Calculated properties

- Ti4Co3Pd (space group C2/m): MACE-MPA-0 (machine-learned potential) cell volume 223.5 Å³, number of atoms in the cell 16
- MoNTi (space group R3m, #160): SevenNet-0 (machine-learned potential) volume of the unit cell (hexagonal axes) 105.5 Å³, number of formula units Z 3
- ZrCoSi2 (space group Pmn21): PET-OMat-S (machine-learned potential) volume of the unit cell (Z = 2) 114.2 Å³, volume per atom 14.27 Å³
- HfZrS4 (space group I-4m2): PBE volume of the unit cell 290.0 Å³, number of formula units Z 2
- BaSrCuAg (space group F-43m): PBEsol unit-cell volume (16 atoms) 457.8 Å³
- Nb2Ni3 (space group Immm): r²SCAN unit cell volume 133.4 Å³, number of formula units Z 2
- Ni10Si2AsO16 (space group R-3m): r²SCAN cell volume (hexagonal axes) 830.0 Å³, number of atoms in the cell 87
- tantalum diphosphide (TaP$_{2}$) (space group P6/mmm, #191): PBEsol volume of the conventional unit cell 42.85 Å³, number of atoms in the cell 3
- ScGa2AlS6 (space group R3): PBEsol unit cell volume (hexagonal axes) 552.7 Å³, number of formula units Z 3
- I$_{5}$KNa$_{4}$ (space group Immm, #71): PBEsol unit-cell volume 697.9 Å³, number of formula units Z 2, volume per atom 34.90 Å³
- Au$_{2}$GaTi (space group P4/mmm, #123): PBEsol volume of the unit cell 66.11 Å³, number of atoms in the cell 4, volume per atom 16.53 Å³
- AuInPb (space group R$\bar{3}$m, #166): r²SCAN unit cell volume (hexagonal axes, 18 atoms) 469.6 Å³
- AlF$_{5}$Na$_{2}$ (space group P4/mmm, #123): sX-LDA unit-cell volume (8 atoms) 96.07 Å³
- Cd$_{2}$HgS$_{4}$Zn (space group P$\bar{4}$m2, #115): GAM volume of the unit cell 204.4 Å³, number of formula units Z 1, volume per atom 25.55 Å³
- HgS$_{4}$Se$_{2}$Zn$_{5}$ (space group P3m1, #156): HSE06 cell volume V 263.8 Å³, number of formula units Z 1
- Ba$_{6}$O$_{16}$Pb$_{10}$S$_{6}$Se$_{4}$Zr$_{5}$ (space group I4/mmm, #139): r²SCAN cell volume V 1936 Å³, number of atoms in the cell 94
- CoCr$_{4}$O$_{8}$Zn (space group F$\bar{4}$3m, #216): PBE+U unit-cell volume (Z = 4) 608.7 Å³
- Ni$_{2}$Pt (space group I4/mmm, #139): EAM (force field) cell volume 71.01 Å³, number of atoms in the cell 6
- InTlS2 (space group I4/mcm): r²SCAN cell volume 421.8 Å³, number of formula units Z 4
- OSc$_{6}$Zn$_{2}$ (space group Fm$\bar{3}$m, #225): PBEsol unit-cell volume 651.3 Å³, number of formula units Z 4
- Ga$_{3}$O$_{6}$Zr (space group R$\bar{3}$, #148): r²SCAN unit cell volume (hexagonal axes) 734.4 Å³, number of atoms in the cell 60, volume per atom 12.24 Å³
- ordered Sr$_{0.5}$Ca$_{0.5}$O (space group P4/mmm, #123): r2SCAN-L volume of the conventional unit cell 62.36 Å³, number of atoms in the cell 4
- SnTaTi$_{2}$ (space group Cmcm, #63): MS0 unit cell volume 283.3 Å³, number of atoms in the cell 16
- NbPd (space group P4/nmm): PBEsol+SOC volume of the unit cell (Z = 2) 64.69 Å³